First-principles data

DFT (r2SCAN) predicts that monoclinic MnPdCu4 (C2/m, No. 12) has a bulk elastic modulus of 151 GPa.
r2SCAN+rVV10 gives tetragonal Ba4As2S (I-42d, No. 122) a bulk elastic modulus of 35 GPa.